First-principles data

| Formula | Functional | Shortest film–substrate distance [angstrom] | Interface dipole Δ [eV] |
|---|---|---|---|
| Ibam V6Si5(010) on I4/mmm Na2HgO2(001) | r2SCAN+rVV10 | 1.66 | 0.66 |